According to r2SCAN+U, praseodymium orthoferrite (PrFeO3) has a total mag. moment w/o 4f contribution of 0.00 μB per formula unit. According to r2SCAN, Ba2ErRuO6 (space group Fm-3m) has a total mag. moment w/o 4f contribution of 0.00 μB per formula unit.